Computed values

With r2SCAN + spin-orbit coupling, we obtain for WMoTe3Se (space group P-6m2, No. 187) a spin splitting ΔCB of 18 meV.